MACE-MPA-0 (machine-learned potential) predicts that Nb2GeO6 (C2/c) has a unit cell volume of 479.7 Å³, a number of atoms in the cell of 36 and a volume per atom of 13.32 Å³. DFT-PBEsol predicts that CaCu5-type lanthanum pentanickel has a unit cell volume of 82.26 Å³ and a number of formula units Z of 1. PET-OMat-S (machine-learned potential) predicts that Sc5Zn4Al (P4/mmm) has a conventional cell volume (Z = 1) of 189.6 Å³. DFT-PBEsol gives Ca2ZnWO6 (I4/m) a cell volume (20 atoms) of 232.3 Å³ and a volume per atom of 11.62 Å³. PET-OMAD-S (machine-learned potential) predicts that TaAu2Cu (P4mm) has a unit cell volume (Z = 1) of 62.60 Å³. DFT-r2SCAN gives zirconium germanate (R-3m) a cell volume V (hexagonal axes) of 180.6 Å³ and a number of atoms in the cell of 18. DFT-r2SCAN gives GaAlSTeSe (P1) a unit cell volume (10 atoms) of 267.7 Å³. DFT-PBEsol predicts that Co10MoWSi8 (I4/mmm) has a volume of the conventional unit cell of 432.8 Å³, a number of formula units Z of 2 and a volume per atom of 10.82 Å³. DFT-r2SCAN predicts that Ba2PtIn7 (P-4m2) has a unit cell volume of 286.0 Å³, a number of formula units Z of 1 and a volume per atom of 28.60 Å³. DFT-PBEsol predicts that Na5H4Cl (Immm) has a unit cell volume of 319.6 Å³ and a number of atoms in the cell of 20. DFT-r2SCAN gives CaCoTa2N4 (Cmcm) a conventional cell volume of 356.2 Å³, a number of formula units Z of 4 and a volume per atom of 11.13 Å³. DFT-PBEsol gives cesium peroxide (Cmce) a unit-cell volume (16 atoms) of 403.1 Å³. DFT (LDA) predicts that MgCd (Pm-3m) has a cell volume V of 38.96 Å³, a number of formula units Z of 1 and a volume per atom of 19.48 Å³. DFT-HSE06 gives V7Al (Cmmm) a cell volume V of 213.2 Å³ and a number of atoms in the cell of 16. DFT (LDA) gives 1T-tantalum disulfide a unit-cell volume (Z = 1) of 53.62 Å³. DFT (LDA) predicts that PbSiSb2 (R3m) has a unit cell volume (hexagonal axes) of 399.1 Å³ and a number of atoms in the cell of 12. r2SCAN+U+rVV10 gives VCl2·2H2O (C2/m) a unit cell volume of 219.4 Å³, a number of formula units Z of 2 and a volume per atom of 12.19 Å³. DFT (LDA) predicts that GeVCSn (P-4m2) has a conventional cell volume (8 atoms) of 137.7 Å³ and a volume per atom of 17.21 Å³. PET-OMat-S (machine-learned potential) gives Ti2Te (C2/m) a unit cell volume of 496.7 Å³ and a number of formula units Z of 8. r2SCAN+rVV10 predicts that K4Pt3Sb2 (P-3m1) has a unit cell volume of 254.9 Å³ and a number of formula units Z of 1. DFT (LDA) gives Au2HgSiS2Se2 (Fmm2) a unit cell volume of 724.3 Å³ and a number of atoms in the cell of 32. DFT-r2SCAN predicts that WAlS4 (P2_1/c) has a unit cell volume of 221.3 Å³ and a number of atoms in the cell of 12. DFT-r2SCAN gives Cu3Al13O26H10 (R-3m) a unit cell volume (hexagonal axes, Z = 3) of 1271 Å³. r2SCAN+rVV10 predicts that disilyl telluride (P2_1) has a volume of the unit cell of 285.7 Å³, a number of formula units Z of 2 and a volume per atom of 15.87 Å³.